Simulation summary

Task: estimate the r2SCAN result for a (111) slab of tetragonal Cu<sub>3</sub>SiO<sub>4</sub> in I-42m (O termination above CuSi and, on the other side, O termination above 2 Cu).
Answer: mean surface energy 0.71 J/m² and mean tensile surface stress averaged over directions 0.9 N/m

Task: estimate the r2SCAN result for a (100) slab of tetragonal Tb<sub>2</sub>FeGa<sub>8</sub> in P4/mmm (5 Ga termination above Tb<sub>2</sub>FeGa<sub>3</sub> and, on the other side, Tb<sub>2</sub>FeGa<sub>3</sub> termination above 5 Ga).
Answer: mean surface energy 1.06 J/m² and mean tensile surface stress averaged over directions 1.5 N/m

Task: estimate the r2SCAN result for the (001) surface of Y4ScRh5 in P4/mmm (ending in Y over Rh, Y, Rh, Y, Rh and Y and, on the other side, ending in Rh over Sc).
Answer: mean surface energy 2.00 J/m² and mean tensile surface stress averaged over directions -0.9 N/m

Q: What does r2SCAN give for a (001) slab of monoclinic Rh<sub>2</sub>Al<sub>9</sub> in P2<sub>1</sub>/c (half a layer of Rh termination above 2 Al and, on the other side, half a layer of Rh termination above Al)?
A: The mean surface energy is 1.63 J/m² and the mean tensile surface stress averaged over directions is 1.1 N/m.

Q: What does r2SCAN give for a (11-20) slab of rhombohedral BaGe<sub>7</sub>P<sub>12</sub> in R-3 (Ge termination above P and, on the other side, P termination above P and BaGe)?
A: The mean surface energy is 0.71 J/m², the empty surface states below conduction bottom is 0.59 eV and the mean tensile surface stress averaged over directions is 1.1 N/m.

Q: What does r2SCAN give for the (100) surface of Sc4In3Al in P4/mmm (ending in half a plane of Sc over In3Al)?
A: The mean surface energy is 1.43 J/m² and the mean tensile surface stress averaged over directions is 0.5 N/m.

Q: What does r2SCAN give for a (10-12) slab of trigonal Ti<sub>3</sub>CrC<sub>2</sub>As<sub>2</sub> in P3m1 (Ti termination above TiAs and, on the other side, Cr termination above TiAs)?
A: The mean surface energy is 1.72 J/m² and the mean tensile surface stress averaged over directions is 2.6 N/m.

Task: estimate the r2SCAN result for a (110) slab of 6H-SrIrO<sub>3</sub> in C2/c (half a layer of Sr<sub>2</sub>Ir<sub>2</sub> termination above O).
Answer: mean surface energy 1.11 J/m² and mean tensile surface stress averaged over directions 0.2 N/m